Computed values

Q: What does SevenNet-0 (machine-learned potential) give for triclinic CuGeF6 (#2) (-1.5% biaxial strain in the (001) plane)?
A: The lowest ω_opt(Γ) (< 0 if imaginary) is 84.71 cm-1.

Q: What does r2SCAN+rVV10 give for monoclinic C9H16BF4FeN5O3 (#9)?
A: The Fe 3d PDOS per atom integrated over occupied states is 6.3, the mean energy of the filled iron 3d states measured from the valence band edge is -2.07 eV, the B 2p PDOS per atom integrated over occupied states is 0.8, the mean energy of the filled boron 2p states measured from the valence band edge is -6.21 eV, the C 2p PDOS per atom integrated over occupied states is 3.0 and the mean energy of the filled carbon 2p states measured from the valence band edge is -4.40 eV.

Q: What does r2SCAN + spin-orbit coupling give for rhombohedral CuGaTe2 (copper gallium ditelluride) (#160) (remark: The undoped crystal's own electrons and holes change the coefficient by 10 μV/K or more up to 10²⁰ per cm³ at 300 K, up to 10²¹ at 600 K and up to 10²¹ at 900 K, and the second set's often at heavier doping and lower temperature too. Those values, of which some even have their sign reversed, hang on the overlap, and on giving electrons and holes the same relaxation time. r2SCAN can close a real gap. HSE06 gives these bands no gap)?
A: The Seebeck coefficient S of the undoped material at 300 K is -14 μV K⁻¹, the Seebeck coefficient S of the undoped material at 600 K is -38 μV K⁻¹ and the Seebeck coefficient S of the undoped material at 900 K is -52 μV K⁻¹.

Q: What does r2SCAN+rVV10 give for tetragonal MgInGaSe4 (#82)?
A: The calculated lowest direct bandgap is 2.06 eV.

Task: estimate the r2SCAN result for Fe2MnGa (F-43m).
Answer: volume dependence of the magnetic moment, ∂ln m/∂ln V 0.57 and bulk modulus (K) 152 GPa

Q: What does r2SCAN give for the (111) monoclinic RuGe2 surface (#12)?
A: The specific surface energy is 1.35 J m-2.

Task: estimate the r2SCAN result for orthorhombic Sc3MoC4 (#71).
Answer: heat of formation -0.49 eV/atom

Q: What does r2SCAN give for trigonal Pa2N2S (#164)?
A: The convex hull distance ΔE_hull is 0.0 meV per atom, the cohesive energy per atom is 7.16 eV/atom, the ρ_calc is 10.1 g/cc and the ΔE_f with SOC is -2.122 eV/atom.

Task: estimate the r2SCAN result for trigonal BaLaZn2Si2 (#164) (remark: metallic, and in good metals electrons carry most of the heat).
Answer: κ_el at 300 K from the Wiedemann–Franz relation 8.2 W m⁻¹ K⁻¹, B/G 1.37, speed of longitudinal sound waves 4.86 km s⁻¹, transverse acoustic velocity 2.95 km s⁻¹, average speed of sound 3.26 km s⁻¹, T_Debye 334 K and minimum lattice thermal conductivity 0.71 W m⁻¹ K⁻¹

Task: estimate the r2SCAN+U+rVV10 result for Al2TiCl8 (C2/c).
Answer: average spin moment per Ti atom including induced moments 2 μ_B

Q: What does HSE06 give for trigonal Ti2Nb2VN5 (#156)?
A: The N(E) within ~0.2 eV of E_F is 0.357 states/eV per atom.

Task: estimate the r2SCAN result for tetragonal Mg2Pd5InSi2 (#127).
Answer: Pd–Si nearest-neighbor distance 2.39 Å, Mg–Si nearest-neighbor distance 2.76 Å and Pd–In nearest-neighbor distance 2.78 Å